First-principles data

TiCsO₆Br (#149) by r2SCAN meta-GGA -> conventional cell volume (9 atoms) 148.5 Å³
Ni₂TiZr₂Si₃ (#36) by r2SCAN+rVV10 -> cell volume 473.6 Å³, number of atoms in the cell 32
In₅CrY (#123) by r2SCAN meta-GGA -> unit cell volume (Z = 1) 167.3 Å³
AlLaS₃ (#167) by DFT (PBEsol) -> unit cell volume (hexagonal axes) 598.4 Å³, number of atoms in the cell 30, volume per atom 19.95 Å³
CdTl4P4S (R3m) by WC -> volume of the unit cell (hexagonal axes, 30 atoms) 820.8 Å³
Ni₃Nd₄Si (#155) by DFT (PBE) -> unit cell volume (hexagonal axes) 1090 Å³, number of formula units Z 6
Zn₂MoO₇Te (#4) by DFT (PBE) -> conventional cell volume 331.5 Å³, number of formula units Z 2
Bi₂Pu (#63) by r2SCAN+rVV10 -> unit cell volume 354.6 Å³, number of formula units Z 4
LiKO (#194) by HSE06 hybrid DFT -> unit cell volume (Z = 2) 82.32 Å³
CdAu₂SiSeTe₃ (#1) by DFT (PBEsol) -> unit-cell volume (Z = 2) 464.3 Å³, volume per atom 29.02 Å³
ThCr2Si2-type Ir₂SmSi₂ by HSE06 hybrid DFT -> unit-cell volume 172.0 Å³, number of atoms in the cell 10
WCo₂Si (#8) by r2SCAN meta-GGA -> volume of the conventional unit cell (Z = 6) 280.3 Å³
Cs2HfF6 (Fm-3m) by DFT (PBEsol) -> conventional cell volume 765.8 Å³, number of atoms in the cell 36
Zr₂SiN (#166) by DFT-LDA -> volume of the unit cell (hexagonal axes) 178.9 Å³, number of formula units Z 3, volume per atom 14.91 Å³
Zn₂GeSiAs₄ (#82) by PBE0 -> cell volume V 353.5 Å³, number of formula units Z 2
Zn₂SrP₂ (#62) by r2SCAN meta-GGA -> volume of the unit cell (20 atoms) 399.8 Å³